DFT results

| Compound | Symmetry | Case | Functional | Remark | Surface ionisation energy (IE) of the most stable crystal face calculated with HSE06 [eV] | E_vac − EC (HSE06) [eV] |
|---|---|---|---|---|---|---|
| MgLaNaTeO6 | P2_1/m | (001) facet | HSE06, as a correction to r2SCAN+rVV10 | the crystal distorts in a learned potential | 7.08 | 1.95 |